Computed values

With DFT-r2SCAN, we obtain for AcAgSb2 [Imm2] a unit cell volume of 461.8 Å³, a number of formula units Z of 4 and a volume per atom of 28.86 Å³.

With r2SCAN+rVV10, we obtain for ordered Hf0.25Zr0.75Se2 [P-3m1] a volume of the conventional unit cell of 306.3 Å³, a number of atoms in the cell of 12 and a volume per atom of 25.53 Å³.